First-principles data

When TiSnSe4 (space group No. 164) is calculated with optB86b-vdW, the cell volume V (Z = 1) is 144.2 Å³.